Computed values

| compound | symmetry | measured | functional | result |
|---|---|---|---|---|
| ZnGa2Al2 | Ibam | - | r2SCAN | convex hull distance ΔE_hull 90 meV atom⁻¹; cohesive energy Ec 2.78 eV per atom; Fermi-level density of states 0.30 per eV per atom; unenhanced Sommerfeld coefficient γ 3.55 mJ/(mol K²); D_calc 4.85 g/cc |
| Ti3CoIr2Ga2Al | Amm2 | - | r2SCAN | convex hull distance ΔE_hull 34 meV atom⁻¹; cohesive energy Ec 5.47 eV per atom; Fermi-level density of states 0.32 per eV per atom; unenhanced Sommerfeld coefficient γ 6.75 mJ/(mol K²); D_calc 9.57 g/cc; formation enthalpy with spin-orbit coupling -0.771 eV per atom |
| SrAg2ZnAl | Imm2 | - | r2SCAN | convex hull distance ΔE_hull 72 meV atom⁻¹; cohesive energy Ec 2.73 eV per atom; Fermi-level density of states 0.38 per eV per atom; unenhanced Sommerfeld coefficient γ 4.45 mJ/(mol K²); D_calc 5.99 g/cc |
| Ag3Te | Pm-3m | - | r2SCAN | convex hull distance ΔE_hull 102 meV atom⁻¹; cohesive energy Ec 2.70 eV per atom; Fermi-level density of states 0.20 per eV per atom; unenhanced Sommerfeld coefficient γ 1.92 mJ/(mol K²); D_calc 9.31 g/cc; formation enthalpy with spin-orbit coupling 0.030 eV per atom |
| Y5Rh4Zn | P4/mmm | - | r2SCAN | convex hull distance ΔE_hull 10 meV atom⁻¹; cohesive energy Ec 5.16 eV per atom; Fermi-level density of states 0.46 per eV per atom; unenhanced Sommerfeld coefficient γ 10.9 mJ/(mol K²); D_calc 7.48 g/cc |
| MnRh6Pd | P4/mmm | - | r2SCAN | convex hull distance ΔE_hull 86 meV atom⁻¹; cohesive energy Ec 5.06 eV per atom; Fermi-level density of states 1.45 per eV per atom; unenhanced Sommerfeld coefficient γ 27.28 mJ/(mol K²); D_calc 11.67 g/cc |
| ZrTaRu | Cmcm | - | r2SCAN | convex hull distance ΔE_hull 26 meV atom⁻¹; cohesive energy Ec 7.11 eV per atom; Fermi-level density of states 0.40 per eV per atom; unenhanced Sommerfeld coefficient γ 2.79 mJ/(mol K²); D_calc 11.74 g/cc; formation enthalpy with spin-orbit coupling -0.461 eV per atom |
| Cu2Ag3Zn7 | P2/m | - | r2SCAN | convex hull distance ΔE_hull 96 meV atom⁻¹; cohesive energy Ec 2.21 eV per atom; Fermi-level density of states 0.21 per eV per atom; unenhanced Sommerfeld coefficient γ 6.0 mJ/(mol K²); D_calc 8.49 g/cc |
| ThCoBN | P4/nmm | - | r2SCAN | convex hull distance ΔE_hull 0.0 meV atom⁻¹; cohesive energy Ec 6.48 eV per atom; Fermi-level density of states 0.36 per eV per atom; unenhanced Sommerfeld coefficient γ 3.36 mJ/(mol K²); D_calc 10.6 g/cc; formation enthalpy with spin-orbit coupling -1.070 eV per atom |
| UFe3B2 | P6/mmm | - | r2SCAN | convex hull distance ΔE_hull 60 meV atom⁻¹; cohesive energy Ec 5.55 eV per atom; Fermi-level density of states 0.63 per eV per atom; unenhanced Sommerfeld coefficient γ 9.00 mJ/(mol K²); D_calc 10.86 g/cc; formation enthalpy with spin-orbit coupling -0.260 eV per atom |
| AgTaS3 | Cmcm | AgTaS3 (phase not stated): density 6.82 g/cm³ (orthorhombic, layered) | r2SCAN | convex hull distance ΔE_hull 11 meV atom⁻¹; cohesive energy Ec 4.74 eV per atom; Fermi-level density of states 0.012 per eV per atom; unenhanced Sommerfeld coefficient γ 0.15 mJ/(mol K²); D_calc 6.86 g/cc; formation enthalpy with spin-orbit coupling -0.794 eV per atom |
| SrMg4Ga4 | P42/nmc | - | r2SCAN | convex hull distance ΔE_hull 79 meV atom⁻¹; cohesive energy Ec 2.46 eV per atom; Fermi-level density of states 0.31 per eV per atom; unenhanced Sommerfeld coefficient γ 6.57 mJ/(mol K²); D_calc 3.76 g/cc |
| Y6BiSe3S2 | C2/m | - | r2SCAN | convex hull distance ΔE_hull 55 meV atom⁻¹; cohesive energy Ec 5.28 eV per atom; Fermi-level density of states 0.44 per eV per atom; unenhanced Sommerfeld coefficient γ 12.4 mJ/(mol K²); D_calc 5.94 g/cc; formation enthalpy with spin-orbit coupling -1.900 eV per atom |
| Nb4Rh5Ga | Pmmm | - | r2SCAN | convex hull distance ΔE_hull 63 meV atom⁻¹; cohesive energy Ec 6.07 eV per atom; Fermi-level density of states 0.70 per eV per atom; unenhanced Sommerfeld coefficient γ 16.4 mJ/(mol K²); D_calc 10.36 g/cc |
| SrRh2Sn | P63/mmc | - | r2SCAN | convex hull distance ΔE_hull 70 meV atom⁻¹; cohesive energy Ec 4.47 eV per atom; Fermi-level density of states 0.34 per eV per atom; unenhanced Sommerfeld coefficient γ 3.20 mJ/(mol K²); D_calc 7.47 g/cc; formation enthalpy with spin-orbit coupling -0.487 eV per atom |
| MgRhCuZn | F-43m | - | r2SCAN | convex hull distance ΔE_hull 42 meV atom⁻¹; cohesive energy Ec 3.44 eV per atom; Fermi-level density of states 0.38 per eV per atom; unenhanced Sommerfeld coefficient γ 3.60 mJ/(mol K²); D_calc 7.76 g/cc |
| Rb2KCdF6 | P21/c | - | r2SCAN | convex hull distance ΔE_hull 17 meV atom⁻¹; cohesive energy Ec 3.40 eV per atom; Fermi-level density of states 0.87 per eV per atom; unenhanced Sommerfeld coefficient γ 20.5 mJ/(mol K²); D_calc 3.81 g/cc |
| WMn8Ru3 | P3m1 | - | r2SCAN | convex hull distance ΔE_hull 227 meV atom⁻¹; cohesive energy Ec 4.30 eV per atom; Fermi-level density of states 0.79 per eV per atom; unenhanced Sommerfeld coefficient γ 22.2 mJ/(mol K²); D_calc 10 g/cc; formation enthalpy with spin-orbit coupling 0.089 eV per atom |
| U2Pt2In | P4/mbm | Sommerfeld coefficient 850 mJ/(mol K²) (U3Si2 type) | r2SCAN | convex hull distance ΔE_hull 0.0 meV atom⁻¹; cohesive energy Ec 5.74 eV per atom; Fermi-level density of states 1.02 per eV per atom; unenhanced Sommerfeld coefficient γ 12.05 mJ/(mol K²); D_calc 14.41 g/cc; formation enthalpy with spin-orbit coupling -0.803 eV per atom |
| Sc4NiRu2In | R-3m | - | r2SCAN | convex hull distance ΔE_hull 82 meV atom⁻¹; cohesive energy Ec 5.01 eV per atom; Fermi-level density of states 0.39 per eV per atom; unenhanced Sommerfeld coefficient γ 7.44 mJ/(mol K²); D_calc 6.60 g/cc |
| BaZn9Al2 | I41/amd | - | r2SCAN | convex hull distance ΔE_hull 44 meV atom⁻¹; cohesive energy Ec 2.04 eV per atom; Fermi-level density of states 0.29 per eV per atom; unenhanced Sommerfeld coefficient γ 8.3 mJ/(mol K²); D_calc 6.35 g/cc |
| NiAs-type IrSb | - | - | r2SCAN | convex hull distance ΔE_hull 95 meV atom⁻¹; cohesive energy Ec 5.07 eV per atom; Fermi-level density of states 0.45 per eV per atom; unenhanced Sommerfeld coefficient γ 2.12 mJ/(mol K²); D_calc 13.34 g/cc; formation enthalpy with spin-orbit coupling -0.200 eV per atom |
| Sc2Pd3Cu | P-3m1 | - | r2SCAN | convex hull distance ΔE_hull 61 meV atom⁻¹; cohesive energy Ec 4.76 eV per atom; Fermi-level density of states 0.59 per eV per atom; unenhanced Sommerfeld coefficient γ 8.40 mJ/(mol K²); D_calc 8.09 g/cc |
| InGa2Al | P4/mmm | - | r2SCAN | convex hull distance ΔE_hull 119 meV atom⁻¹; cohesive energy Ec 2.80 eV per atom; Fermi-level density of states 0.41 per eV per atom; unenhanced Sommerfeld coefficient γ 3.88 mJ/(mol K²); D_calc 5.99 g/cc |